According to the study of adsorption in HSE06 (starting from r2SCAN's structures), the (010) surface of HfTi5N5 (C2/m) has an adsorption energy of H by HSE06 of -0.61 eV, an adsorption energy of Cl by HSE06 of -2.33 eV and an adsorption energy of H less that of Cl by HSE06 of 1.71 eV.